First-principles data

When CuS2 [Pnnm] is calculated with r2SCAN, the lowest plasma energy Ep over electric-field directions is 4.42 eV, the principal plasma energy ratio ħω_p,mid/ħω_p,max is 0.85, the total solar absorptance of a smooth, flat surface is 49 %, the visible light transmission (VLT) at 10 nm film thickness is 83 %, the localized surface plasmon resonance quality factor −ε1/ε2 at 633 nm is 0.53 and the reflectance at 633 nm is 36 %.